Compound & Symmetry & Case & Functional & Remark & Result \\
\hline
AuBa8Sb5 & I-4 & - & r2SCAN+rVV10 & - & energy above hull (E_hull) 0.0 meV per atom; cohesive energy (E_coh) 3.80 eV per atom; density 5.62 g/cc; spin-orbit-corrected formation energy per atom -1.250 eV per atom \\
Ga3Ir4La2Sb & P-4m2 & - & r2SCAN meta-GGA & metallic, and in good metals electrons carry most of the heat & Pugh's ductility index (B/G) 3.79; longitudinal wave speed cL 4.09 km/s; sound velocity vT (shear mode) 1.81 km/s; vm 2.04 km/s; θD 225 K; minimum phonon thermal conductivity 0.59 W/m-K \\
Ba2SrNbO6 & C2/m & - & r2SCAN meta-GGA & - & total magnetic moment per atom 0.10 Bohr magnetons per atom \\
Sn2Cd2SbAs3 & C2 & electrons in the conduction band & r2SCAN + SOC & The undoped crystal's own electrons and holes change the coefficient by 10 μV/K or more up to 10¹⁸ per cm³ at 300 K, up to 10¹⁸ at 600 K and up to 10¹⁹ at 900 K, and the second set's often at heavier doping and lower temperature too. Those values hang on the gap, and on giving electrons and holes the same relaxation time. r2SCAN usually makes a gap too narrow. HSE06 gives these bands a gap of 0.11 eV & S (900 K, doping 1e+18 cm⁻³) -63 μV/K; S (900 K, doping 1e+19 cm⁻³) -100 μV/K \\